Calculated properties

According to PBEsol, harmonic, PdGeS (P2$_{1}$3, cubic) has an ω$_{upper}$/ω$_{lower}$ for the first phonon band gap (PBEsol, 1 if none) of 1.05, a harmonic ZPVE at the GGA-PBEsol level of 39.7 meV per atom and a vibrational contribution to the entropy at T = 298 K from DFT-PBEsol of 83.1 J/(mol K). At the r2SCAN+rVV10, harmonic level, Rb$_{3}$Ag$_{3}$Sn$_{14}$Sb$_{6}$ (Pm$\bar{3}$, cubic) (element: Rb) shows an ω$_{upper}$/ω$_{lower}$ of the lowest phonon gap (r2SCAN, 1 if none) of 1, a r2SCAN zero-point vibrational energy of 18.8 meV per atom, a S$_{vib}$(298 K, r2SCAN) of 1243 J/(mol K), an average vibrational frequency of Rb (r2SCAN) of 42 cm^-1, a mean force constant of Rb (r2SCAN) of 10 N/m and a single-axis r.m.s. atomic displacement √⟨u²⟩ of Rb at T = 0 K (r2SCAN meta-GGA) of 0.0718 Å. At the a learned potential, quasi-harmonic to first order, at constant pressure, on a structure that the potential relaxed and DFT didn't level, Zr$_{5}$Os$_{3}$N (P6$_{3}$/mcm, hexagonal) shows a C$_{p}$ at 300 K (MLIP) of 209.7 J/(mol K). When Na3VO4 (phase not stated) is measured, the heat capacity is 164.85 J/(mol K) (298 K). At the a learned potential, harmonic, at constant volume, on a structure that the potential relaxed and DFT didn't level, Na3VO4 (P-421c) shows a harmonic vibrational heat capacity at T = 298 K using a machine-learning force field (MLFF) of 158.4 J/(mol K). According to PET-OMAD-S (machine-learned potential), SrAgP (P6$_{3}$/mmc, hexagonal) has a lowest zone-centre optic mode frequency (negative when imaginary) of 78.14 cm^-1, a mean linear expansion coefficient α at 300 K of 18.40 ×10⁻⁶ K⁻¹, a linear thermal expansivity normal to the c-axis at 300 K of 11.43 ×10⁻⁶ K⁻¹, an α$_{c}$ at 300 K of 32.34 ×10⁻⁶ K⁻¹, an overall Grueneisen parameter (T = 300 K) of 1.786 and an isobaric heat capacity C$_{p}$ at T = 300 K of 73.35 J/(mol K). At the PBEsol, harmonic level, NaCaAgC4 (R3m) shows an ω$_{upper}$/ω$_{lower}$ for the first phonon band gap (PBEsol, 1 if none) of 1.08, a harmonic ZPVE at the GGA-PBEsol level of 72.3 meV per atom and a vibrational contribution to the entropy at T = 298 K from DFT-PBEsol of 199.5 J/(mol K). At the a learned potential, harmonic, at constant volume, on a structure that the potential relaxed and DFT didn't level, Ga3Al (Cm) shows a harmonic vibrational heat capacity at T = 298 K using a machine-learning force field (MLFF) of 94.4 J/(mol K). At the a learned potential, quasi-harmonic to first order, at constant pressure, on a structure that the potential relaxed and DFT didn't level, LiNi$_{4}$In (F$\bar{4}$3m, cubic) shows a C$_{p}$ at 300 K (MLIP) of 139.8 J/(mol K).